{"compound": "Hf3Zr2Mn", "space_group": "No. 65", "system": "(100) surface, 9.7 Å thick", "method": "DFT-r2SCAN", "⟨dNN⟩ [Å]": 2.729, "slab thickness d between the centres of the outermost atoms [Å]": 7.921, "minimum distance between any two atoms [Å]": 2.486}
{"compound": "amorphous Hf0.62Si0.38O0.979N0.68", "method": "r2SCAN+rVV10", "remark": "a learned potential made the glass", "harmonic specific heat at 500 K [J/g·K]": 0.384, "harmonic specific heat at 600 K [J/g·K]": 0.402}
{"compound": "NbMoS4", "space_group": "No. 38", "method": "HSE06+D3(BJ)", "V/N [Å3/atom]": 17.4}
{"compound": "Y2RhAuC", "space_group": "No. 123", "method": "DFT-r2SCAN", "Rh–C nearest-neighbor distance [Å]": 1.92, "Y–C nearest-neighbor distance [Å]": 2.49, "Y–Au nearest-neighbor distance [Å]": 3.15}
{"compound": "Al2(CN2)3", "space_group": "R-3c", "method": "diffusion Monte Carlo on cohesion (with LDA's fixed nodes, against r2SCAN)", "DMC correction to the cohesive energy [eV per atom]": -0.03}
{"compound": "Sr3Pd4P4", "space_group": "No. 47", "method": "DFT-r2SCAN", "V/N [Å3/atom]": 19.8}
{"compound": "AuScSe2", "space_group": "No. 166", "method": "r2SCAN+rVV10", "heat of formation [eV per atom]": -1.15}
{"compound": "Rb2MnI2Cl4", "space_group": "No. 139", "method": "r2SCAN+U+rVV10", "theoretical band gap [eV]": 0.23}
{"compound": "MgGeF6·6H2O", "space_group": "No. 14", "method": "r2SCAN+rVV10", "magnitude of CQ(Ge) [MHz]": 1.50, "highest NQR transition frequency for Ge [MHz]": 0.229}
{"compound": "antiperovskite Ba3SnO", "space_group": "No. 221", "method": "DFT-HSE06", "theoretical band gap with SOC [eV]": 0.00}
{"compound": "Zn8WTe7O32", "space_group": "No. 5", "method": "r2SCANh", "net spin moment [Bohr magnetons per atom]": 0.00}
{"compound": "Ca3MgGe6", "space_group": "No. 6", "method": "DFT-PBEsol", "DOS within ~0.2 eV of EF [states/eV per atom]": 0.169}
{"compound": "TiN(100) (Fm-3m)/ScAlN2(100) (Pmc2_1) [wurtzite (11-20)]", "method": "r2SCAN+rVV10 with HSE06 band edges", "remark": "this method failed a lab check: a barrier's change between two metals on one substrate", "n-type SBH [eV]": 1.57, "p-type SBH [eV]": 2.64}
{"compound": "Heusler Co2FeGe", "method": "HSEsol", "V/N [Å3/atom]": 11.3}
{"compound": "W3MoSe4S4", "space_group": "P-6m2", "method": "r2SCAN+SOC", "Eg (r2SCAN+SOC) [eV]": 0.72}
{"compound": "amorphous Zr33.33O66.67", "system": "point defect Ca_Zr", "method": "DFT-HSE06", "remark": "this method missed its lab check; a learned potential made the glass", "1σ site-to-site variation in the vertical trap level above EV, charge state change -1 to -2 [eV]": 0.33}
{"compound": "AgCu2TaSe4", "space_group": "No. 111", "system": "point defect Mg_Cu, under the most favorable growth conditions for the defect", "method": "r2SCAN+rVV10 with HSE06 band edges", "defect formation energy at the valence band maximum (q = +1) [eV]": 0.56}
{"compound": "Hf4Si3AsTe4", "space_group": "Pmm2", "system": "(001) surface", "method": "DFT-r2SCAN", "γ_surf [J m⁻²]": 0.06}
{"compound": "Na8HfSb4", "space_group": "No. 227", "method": "r2SCAN+rVV10", "remark": "without LO-TO splitting", "highest Γ-point phonon frequency [cm⁻¹]": 214}
{"compound": "In2Al2AsBi3", "space_group": "No. 156", "system": "cell parameters taken from In2Al2AsSb3", "method": "DFT-HSE06", "theoretical band gap [eV]": 0.00}
{"compound": "C8H8BF2LiN2O4", "space_group": "No. 11", "system": "(110) surface, terminated by H (out of COH) over 2 H (out of COH3), N (out of NF), C, F, C, CH (out of CH2), CH2, C, BO (out of BOF) and C, from the bulk band edges", "method": "DFT-HSE06", "valence band maximum below the vacuum level [eV]": 8.45}
{"compound": "KY2NbO6", "space_group": "No. 12", "method": "r2SCAN+rVV10+SOC", "remark": "doubtful", "direction-averaged hole mass mh (harmonic mean) [m_e]": 1.812}
{"compound": "BiMgVO5", "space_group": "P21/c", "system": "Pm on Bi's site", "method": "DFT-HSE06", "remark": "4f levels left out", "(+2/0) transition level above the valence band [eV]": 0.49, "(+2/0) transition level below the conduction band [eV]": 3.91}
{"compound": "ScMo2", "space_group": "P63/mmc", "method": "DFT-r2SCAN", "V/N [Å3/atom]": 18.1}
{"compound": "RbMn(CN)3", "space_group": "P21/c", "method": "DFT-r2SCAN", "second-order elastic constant C44 [GPa]": 9.0, "second-order elastic constant C55 [GPa]": 6.7, "second-order elastic constant C66 [GPa]": 23.2, "second-order elastic constant C15 [GPa]": 0.0, "second-order elastic constant C25 [GPa]": 0.7, "second-order elastic constant C35 [GPa]": -2.3}
{"compound": "Ni12AlAs3", "space_group": "No. 123", "system": "point defect Co_Ni (site 3 of 5), x_Co = 8.33%", "method": "DFT-PBEsol", "cell parameter a [Å]": 3.519, "c lattice constant [Å]": 14.20, "average of the 12 shortest interatomic distances from the doping site [Å]": 2.499, "lattice volume change on a per-atom basis [%]": -0.302}
{"compound": "NiV(BO3)2", "space_group": "P-1", "method": "r2SCAN+U", "mean combined spin moment of each Ni atom and the polarization it induces [Bohr magnetons]": 2, "mean combined spin moment of each V atom and the polarization it induces [Bohr magnetons]": 1}
{"compound": "Li2CrS3", "space_group": "No. 15", "method": "DFT-HSE06", "theoretical band gap [eV]": 0.00}
{"compound": "AgCuCdSnSe4", "space_group": "I-4", "system": "Sb on Sn's site", "method": "r2SCAN+rVV10 with HSE06 band edges", "unpaired-spin count for q = +1": 0.00, "unpaired-spin count for q = 0": 1}
{"compound": "dibismuth tritelluride", "space_group": "No. 167", "method": "r2SCAN+SOC", "spin splitting ΔEVB [meV]": 0.00, "k-linear spin-splitting coefficient of the valence band [eV Å]": 0.00, "conduction band spin-splitting energy [meV]": 0.00, "spin-splitting parameter α of the conduction band [eV Å]": 0.00}
{"compound": "Te in place of Ge or Si at the interface of Si0.75Ge0.25 on Si(001)", "system": "1.69×10¹⁴ per cm²", "method": "DFT-HSE06", "remark": "the alloy is an ordered stand-in", "energy with respect to the main interfacial site when replacing Si in the silicon interior [eV]": 0.05, "energy difference ΔE (substitutional site in the 3rd Si atomic plane minus main interfacial site) [eV]": 0.00, "dopant energy on the Si lattice site in the second Si atomic layer from the interface, relative to the primary interface site [eV]": 0.04, "E_rel (Si site, Si0.75Ge0.25 interior, main interface site = 0) [eV]": 0.02}
{"compound": "CrMo2Se4S2", "space_group": "No. 7", "method": "r2SCAN+rVV10", "second-order elastic constant C46 [GPa]": -4.0}